Task: estimate the DFT (r2SCAN) result for SrAu4S3 (space group R-3c).
Answer: total spin moment per formula unit 0.00 μB

Task: estimate the DFT (r2SCAN) result for praseodymium oxytelluride (Pr2O2Te) (space group #139) (remark: 4f moments left out).
Answer: total magnetic moment 0.00 μB/formula unit

Task: estimate the PBE+U result for Ag2InVF7 (space group Imma) (remark: another spin order may be lower).
Answer: magnetic moment 2.76 μB per formula unit

Task: estimate the DFT (r2SCAN) result for NiAs-type chromium(II) telluride.
Answer: total magnetic moment 4.00 μB per formula unit

Q: What does r2SCAN+rVV10 give for Bi1 Br1 Cd1 O2 (space group #11)?
A: The net moment is 0.00 μB per formula unit.

Q: What does hybrid DFT (HSE06) give for RbAuCl3 (space group C2/m)?
A: The net magnetic moment is 0.00 μB/formula unit.

Q: What does hybrid DFT (HSE06) give for Al1 Cd1 Cu1 Te3 (space group #8)?
A: The magnetic moment is 0.00 μB/formula unit.

Q: What does HSE06+SOC give for O1 Pr1 Sb1 Zn1 (space group #129) (remark: other calculations of this phase find no net moment)?
A: The total magnetic moment is 1.93 μB per formula unit.

Task: estimate the hybrid DFT (HSE06) result for Mn1 S1 Se3 Y2 (space group #166) (remark: another spin order may be lower).
Answer: net magnetic moment 5.00 μB per formula unit

Q: What does DFT (r2SCAN) give for Co2 Cu1 (space group #139) (remark: another spin order may be lower)?
A: The net magnetic moment per formula unit is 3.49 μB.

Q: What does hybrid DFT (HSE06) give for Ba2 O6 Pb1 Te1 (space group #12)?
A: The net moment is 0.00 μB per formula unit.

Task: estimate the r2SCAN+rVV10 result for Al1 C2 Ca1 (space group #2).
Answer: net magnetic moment per formula unit 0.00 μB

Task: estimate the DFT (r2SCAN) result for Ga2 In1 Lu1 O6 (space group #73).
Answer: total magnetic moment 0.00 μB/formula unit

Task: estimate the AM05 result for C2 Co1 Mn1 O6 (space group #148) (remark: another spin order may be lower).
Answer: total magnetic moment 2.0 μB/formula unit

Task: estimate the HISS result for Co2 Yb1 (space group #141) (remark: another spin order may be lower).
Answer: total magnetic moment 2.95 μB per formula unit

Q: What does PBEsol+SOC give for Br6 Ti1 Y1 (space group #146) (remark: another spin order may be lower)?
A: The net magnetic moment is 1.00 μB per formula unit.

Q: What does DFT (r2SCAN) give for Na1 S2 V1 (space group #12)?
A: The magnetic moment is 0.00 μB/formula unit.

Q: What does DFT (r2SCAN) give for Ca1 O8 Pb1 Sb2 (space group #44)?
A: The total magnetic moment per formula unit is 0.00 μB.

Task: estimate the DFT (r2SCAN) result for La1 Na1 Se4 Sr2 (space group #139).
Answer: net moment 0.00 μB/formula unit

Q: What does optB86b-vdW give for Ge2TeSe (space group P21/m)?
A: The net moment per formula unit is 0.00 μB.

Q: What does DFT (r2SCAN) give for Li1 O9 Re1 V2 (space group #85)?
A: The net magnetic moment is 0.00 μB/formula unit.

Q: What does DFT (PBE) give for Ba2 Cr1 O4 (space group #11)?
A: The total magnetic moment is 0.00 μB per formula unit.

Task: estimate the DFT (PBEsol) result for MoAu3 (space group I4/mmm) (remark: another spin order may be lower).
Answer: total magnetic moment per formula unit 0.93 μB

Q: What does DFT (r2SCAN) give for triclinic ruthenium tetraphosphide?
A: The net moment is 0.00 μB per formula unit.

Task: estimate the DFT (r2SCAN) result for Cs1 P1 Pd4 Te2 (space group #123).
Answer: net magnetic moment per formula unit 0.00 μB

Q: What does DFT (r2SCAN) give for MoO3 (space group R-3c)?
A: The total spin moment per formula unit is 0.00 μB.

Task: estimate the BEEF-vdW result for B2 Fe5 Si1 (space group #140).
Answer: total magnetic moment 8.59 μB/formula unit

Q: What does DFT-LDA give for Bi3 Pu4 Sb1 (space group #221) (remark: another spin order may be lower)?
A: The net moment is 20.2 μB per formula unit.

Task: estimate the hybrid DFT (HSE06) result for monoclinic cerous phosphate.
Answer: total magnetic moment 1.00 μB per formula unit

Q: What does DFT (r2SCAN) give for Ba7 Ge1 Ni1 (space group #187)?
A: The magnetic moment is 1.31 μB per formula unit.

Q: What does BEEF-vdW give for Al1 Ga1 Yb1 (space group #186)?
A: The magnetic moment per formula unit is 0.00 μB.

Q: What does DFT (r2SCAN) give for Hg1 In1 Pd2 (space group #123)?
A: The magnetic moment is 0.00 μB per formula unit.